Simulation summary

When KEu(CO3)2 [C2/c] is calculated with r²SCAN, the n(K 3p) per atom summed over filled states is 6.0, the K 3p-band center vs. VBM (occupied states) is -11.58 eV, the n(Eu 5d) per atom summed over filled states is 1.1, the Eu 5d-band center vs. VBM (occupied states) is -4.39 eV, the n(Eu 4f) per atom summed over filled states is 6.2 and the Eu 4f-band center vs. VBM (occupied states) is -1.09 eV.

When vysotskite (PdS) [P4_2/m] is calculated with r²SCAN, the n(Pd 4d) per atom summed over filled states is 8.9, the Pd 4d-band center vs. VBM (occupied states) is -2.45 eV, the n(S 3p) per atom summed over filled states is 4.4 and the S 3p-band center vs. VBM (occupied states) is -3.65 eV.